Computed values

r²SCAN run on CoRh2Zn (No. 123) finished: energy above the convex hull = 16 meV/atom, E_coh = 4.49 eV atom⁻¹, Fermi-level density of states = 0.62 per eV per atom, bare electronic specific heat coefficient γ = 5.80 mJ/(mol K²), ρ_calc = 10.39 g/cm³
r²SCAN+rVV10 run on CaInI4 (No. 12) finished: energy above the convex hull = 63 meV/atom, E_coh = 2.93 eV atom⁻¹, Fermi-level density of states = 0.55 per eV per atom, bare electronic specific heat coefficient γ = 7.80 mJ/(mol K²), ρ_calc = 4.70 g/cm³, formation energy per atom including spin-orbit coupling = -1.141 eV atom⁻¹
r²SCAN run on LiPaPt6 (P4/mmm) finished: energy above the convex hull = 0.0 meV/atom, E_coh = 6.07 eV atom⁻¹, Fermi-level density of states = 0.70 per eV per atom, bare electronic specific heat coefficient γ = 13.28 mJ/(mol K²), ρ_calc = 18.03 g/cm³, formation energy per atom including spin-orbit coupling = -0.800 eV atom⁻¹
PBEsol+DMFT run on O3-cobalt dioxide (CoO2) finished: Sommerfeld parameter γ = 20.277 mJ/(mol K²)
r²SCAN run on Tl2CrUS4 (No. 10) finished: energy above the convex hull = 64 meV/atom, E_coh = 4.19 eV atom⁻¹, Fermi-level density of states = 0.32 per eV per atom, bare electronic specific heat coefficient γ = 6.00 mJ/(mol K²), ρ_calc = 7.09 g/cm³, formation energy per atom including spin-orbit coupling = -1.041 eV atom⁻¹
r²SCAN run on Hf3O3N2 (No. 63) finished: phonon entropy Sph(50 K) = 11.2 J/(mol K), phonon entropy Sph(100 K) = 41.6 J/(mol K), phonon entropy Sph(200 K) = 104.8 J/(mol K), phonon entropy Sph(298 K) = 159.2 J/(mol K), phonon entropy Sph(600 K) = 277.6 J/(mol K), phonon entropy Sph(1000 K) = 373.6 J/(mol K)
r²SCAN run on BaMg4In2 (P42/mnm) finished: energy above the convex hull = 37 meV/atom, E_coh = 2.22 eV atom⁻¹, Fermi-level density of states = 0.61 per eV per atom, bare electronic specific heat coefficient γ = 10.01 mJ/(mol K²), ρ_calc = 3.99 g/cm³
r²SCAN run on SrScSi4N7 (No. 186) finished: heat capacity at 50 K and constant volume = 18 J/(mol K), heat capacity at 100 K and constant volume = 61 J/(mol K), heat capacity at 200 K and constant volume = 140 J/(mol K), heat capacity at 298 K and constant volume = 198 J/(mol K), heat capacity at 600 K and constant volume = 278 J/(mol K), heat capacity at 1000 K and constant volume = 306 J/(mol K)
r²SCAN run on LaRhIn (No. 189) finished: phonon entropy Sph(50 K) = 24.9 J/(mol K), phonon entropy Sph(100 K) = 62.4 J/(mol K), phonon entropy Sph(200 K) = 109.5 J/(mol K), phonon entropy Sph(298 K) = 138.6 J/(mol K), phonon entropy Sph(600 K) = 190.2 J/(mol K), phonon entropy Sph(1000 K) = 228.3 J/(mol K)
r²SCAN run on ZrV2Al4 (No. 139) finished: energy above the convex hull = 0.0 meV/atom, E_coh = 4.67 eV atom⁻¹, Fermi-level density of states = 0.26 per eV per atom, bare electronic specific heat coefficient γ = 4.20 mJ/(mol K²), ρ_calc = 4.46 g/cm³
r²SCAN run on Ba3S2Se (P-3m1) finished: lowest optical-branch frequency at the BZ center (negative for an imaginary mode) = 62.08 cm-1, linear CTE α_avg (300 K) = 12.93 ×10⁻⁶ K⁻¹, basal-plane linear expansion coefficient α⊥ at 300 K = 12.96 ×10⁻⁶ K⁻¹, linear expansion coefficient α∥c at 300 K = 12.87 ×10⁻⁶ K⁻¹, thermodynamic Grüneisen parameter γth at 300 K = 1.411, isobaric heat capacity Cp at T = 300 K = 147.48 J/(mol K)
r²SCAN, quasi-harmonic to first order, at constant pressure, with the electrons' part, if any run on Cd3ZnS4 (No. 121) finished: Cp(300 K) from r2SCAN = 184.8 J/(mol K)
PBEsol+DMFT run on CrRu3 (No. 221) finished: Sommerfeld parameter γ = 14.120 mJ/(mol K²)
r²SCAN run on La2CrO6 (No. 15) finished: heat capacity at 50 K and constant volume = 38.7 J/(mol K), heat capacity at 100 K and constant volume = 89.1 J/(mol K), heat capacity at 200 K and constant volume = 146.7 J/(mol K), heat capacity at 298 K and constant volume = 174.6 J/(mol K), heat capacity at 600 K and constant volume = 207.0 J/(mol K), heat capacity at 1000 K and constant volume = 217.8 J/(mol K)
PBEsol+DMFT run on Ni4AgSn2Sb (I4/mmm) finished: Sommerfeld parameter γ = 13.832 mJ/(mol K²)
PBEsol+DMFT run on V2InC (No. 194) finished: Sommerfeld parameter γ = 6.984 mJ/(mol K²)
r²SCAN run on Y3PtSi3 (No. 44) finished: energy above the convex hull = 54 meV/atom, E_coh = 5.59 eV atom⁻¹, Fermi-level density of states = 0.62 per eV per atom, bare electronic specific heat coefficient γ = 10.29 mJ/(mol K²), ρ_calc = 6.10 g/cm³, formation energy per atom including spin-orbit coupling = -1.012 eV atom⁻¹
r²SCAN+rVV10, harmonic run on Ag7CuI8 (No. 216), element: Ag finished: ratio of the frequencies just above and just below the lowest phonon gap in r2SCAN (1 for a gapless spectrum) = 1.08, phonon zero-point energy computed with the r2SCAN functional = 14.8 meV/atom, vibrational contribution to the entropy at 298 K using the r²SCAN functional = 883 J/(mol K), average vibrational frequency of Ag (r2SCAN) = 69 cm-1, ⟨F⟩_Ag (r²SCAN) = 41 N/m, square root of the one-axis MSD of silver atoms at 0 K calculated with the r²SCAN functional = 0.0647 Å
PBEsol+DMFT run on RuNi5 (No. 59) finished: Sommerfeld parameter γ = 47.070 mJ/(mol K²)
r²SCAN run on LaAgAuSn (F-43m) finished: energy above the convex hull = 140 meV/atom, E_coh = 3.95 eV atom⁻¹, Fermi-level density of states = 0.41 per eV per atom, bare electronic specific heat coefficient γ = 3.88 mJ/(mol K²), ρ_calc = 9.94 g/cm³, formation energy per atom including spin-orbit coupling = -0.576 eV atom⁻¹
r²SCAN, harmonic, at constant volume run on NaBaMgGaSe4 (No. 82) finished: isochoric heat capacity at 298 K from r2SCAN harmonic lattice dynamics = 189.6 J/(mol K)
PBEsol+DMFT run on IrRhCo2 (I-4m2), (100) surface, 5.4 Å film finished: Sommerfeld parameter γ = 46.68 mJ/(mol K²)
r²SCAN run on Mg3Co2Ga (No. 227) finished: energy above the convex hull = 52 meV/atom, E_coh = 2.97 eV atom⁻¹, Fermi-level density of states = 0.40 per eV per atom, bare electronic specific heat coefficient γ = 5.58 mJ/(mol K²), ρ_calc = 4.53 g/cm³
r²SCAN run on CuInGa5 (No. 123) finished: energy above the convex hull = 141 meV/atom, E_coh = 2.83 eV atom⁻¹, Fermi-level density of states = 0.39 per eV per atom, bare electronic specific heat coefficient γ = 6.44 mJ/(mol K²), ρ_calc = 6.77 g/cm³